With r2SCAN meta-GGA, we obtain for Mg₅Rh₆P [#71] a colour CIELAB (L*) of 78, a colour CIELAB (a*) of 0.00, a colour CIELAB (b*) of 4 and a colour CIELAB (C*) of 4. Calculations on Ba₂Pd₄Zn₃Ga [#115] with r2SCAN meta-GGA yield a colour CIELAB (L*) of 83, a colour CIELAB (a*) of -3, a colour CIELAB (b*) of 11 and a colour CIELAB (C*) of 11. With r2SCAN meta-GGA, we obtain for MgWPt₆ [#225] a colour CIELAB (L*) of 84, a colour CIELAB (a*) of 0.00, a colour CIELAB (b*) of -2 and a colour CIELAB (C*) of 2. Calculations on In₅Bi₆ [#71] with r2SCAN+rVV10 yield a colour CIELAB (L*) of 89, a colour CIELAB (a*) of 1, a colour CIELAB (b*) of -1 and a colour CIELAB (C*) of 1. Calculations on Pd₂Pt₃Al₃ [#71] with r2SCAN meta-GGA yield a colour CIELAB (L*) of 81, a colour CIELAB (a*) of 1, a colour CIELAB (b*) of 8 and a colour CIELAB (C*) of 8. With r2SCAN meta-GGA, we obtain for Sc2HfNi4Ge2Si2 [Immm] a colour CIELAB (L*) of 75, a colour CIELAB (a*) of -3, a colour CIELAB (b*) of 2 and a colour CIELAB (C*) of 4. Calculations on AgZn₂In₂ [#127] with r2SCAN meta-GGA yield a colour CIELAB (L*) of 94, a colour CIELAB (a*) of 1, a colour CIELAB (b*) of -1 and a colour CIELAB (C*) of 1. Calculations on UGa₃ [#221] with r2SCAN meta-GGA yield a colour CIELAB (L*) of 82, a colour CIELAB (a*) of 0.00, a colour CIELAB (b*) of -3 and a colour CIELAB (C*) of 3.